{"formula": "ZrCoGe", "sg": "Pnma", "case": "-0.5% biaxial strain in the (001) plane", "xc": "r²SCAN+SOC", "D(E) averaged from about 0.4 eV below to about 0.4 eV above EF [states/eV per atom]": 0.666}
{"formula": "Ga2NiRhSr", "sg": "I-4m2", "case": "Pt_Rh, sublattice concentration 1/5", "xc": "SOGGA", "D(E) averaged from about 0.4 eV below to about 0.4 eV above EF [states/eV per atom]": 0.472}
{"formula": "Au2Ba2In", "sg": "Immm", "xc": "MS-PBEl", "D(E) averaged from about 0.4 eV below to about 0.4 eV above EF [states/eV per atom]": 0.616}
{"formula": "CrNi6Sb", "sg": "P4/mmm", "case": "H_i^{0}, simulation box of 32 atoms", "xc": "GGA-PBEsol", "D(E) averaged from about 0.4 eV below to about 0.4 eV above EF [states/eV per atom]": 0.992, "spin polarization P close to the Fermi level [%]": 36.27, "total spin moment ms of the cell [μB]": 10.05, "max. atomic spin moment ms [μB]": 1.977}
{"formula": "Hf2Ge", "sg": "I4/mcm", "xc": "DFT-LDA", "remark": "doubtful", "D(E) averaged from about 0.4 eV below to about 0.4 eV above EF [states/eV per atom]": 0.441}
{"formula": "Hf2TaTiO8", "sg": "C222", "xc": "GGA-PBEsol", "D(E) averaged from about 0.4 eV below to about 0.4 eV above EF [states/eV per atom]": 0.396, "spin polarization P close to the Fermi level [%]": 48.66, "max. atomic spin moment ms [μB]": 0.469}
{"formula": "TiFeNiAl", "sg": "F-43m", "case": "neutral Fe vacancy, 32-atom cell", "xc": "BLYP", "D(E) averaged from about 0.4 eV below to about 0.4 eV above EF [states/eV per atom]": 0.644, "spin polarization P close to the Fermi level [%]": 14.80, "total spin moment ms of the cell [μB]": 4, "max. atomic spin moment ms [μB]": 0.685}
{"formula": "Al3Cu2Sc", "sg": "P6/mmm", "xc": "HSE", "D(E) averaged from about 0.4 eV below to about 0.4 eV above EF [states/eV per atom]": 0.234, "Hill-averaged shear modulus GH [GPa]": 79.32, "VRH Young's modulus [GPa]": 190.1, "elastic stiffness coefficient c11 [GPa]": 200.5, "elastic stiffness coefficient c12 [GPa]": 44.59, "elastic stiffness coefficient c13 [GPa]": 58.28}
{"formula": "AlCu4", "sg": "P2_13", "case": "(001)-plane biaxial strain: +3%", "xc": "r²SCAN", "D(E) averaged from about 0.4 eV below to about 0.4 eV above EF [states/eV per atom]": 0.267, "⟨σ∥⟩ (tension positive) [GPa]": 4.296}
{"formula": "ZrNb3Se8", "sg": "R-3m", "case": "-1.2% biaxial strain in the (0001) plane", "xc": "r²SCAN+rVV10", "D(E) averaged from about 0.4 eV below to about 0.4 eV above EF [states/eV per atom]": 0.491, "strain energy [meV atom⁻¹]": 3.635, "⟨σ∥⟩ (tension positive) [GPa]": -1.917}
{"formula": "B19 VPt", "sg": "Pmma", "xc": "rVV10", "D(E) averaged from about 0.4 eV below to about 0.4 eV above EF [states/eV per atom]": 1.029}
{"formula": "MgNbFeNi", "sg": "F-43m", "xc": "GGA-PBEsol", "D(E) averaged from about 0.4 eV below to about 0.4 eV above EF [states/eV per atom]": 0.845}
{"formula": "AlIn5P3Sb3", "sg": "Amm2", "case": "uniaxial [010] strain of +2.4%, laterally clamped", "xc": "r²SCAN", "D(E) averaged from about 0.4 eV below to about 0.4 eV above EF [states/eV per atom]": 0.350, "strain energy [meV atom⁻¹]": 5.271, "uniaxial stress (tension positive) [GPa]": 2.757}
{"formula": "LaPdTl", "sg": "P31m", "xc": "GGA-PBEsol", "D(E) averaged from about 0.4 eV below to about 0.4 eV above EF [states/eV per atom]": 0.635}
{"formula": "Ta2PtAl3", "sg": "P63/mmc", "xc": "GGA-PBEsol", "D(E) averaged from about 0.4 eV below to about 0.4 eV above EF [states/eV per atom]": 0.381}
{"formula": "Ta2W2Se7Te", "sg": "Pm", "case": "Nb substituting for Ta (next to 5 Se and 1 Te), 1 in 4", "xc": "DFT-LDA", "D(E) averaged from about 0.4 eV below to about 0.4 eV above EF [states/eV per atom]": 0.479}